Simulation summary

BiSn3Te4 (bismuth tin telluride) [R-3m, no. 166] by r2SCAN+rVV10 -> ⟨q_Bader⟩(Bi) 0.59 e, ⟨q_Bader⟩(Sn) 0.63 e, ⟨q_Bader⟩(Te) -0.62 e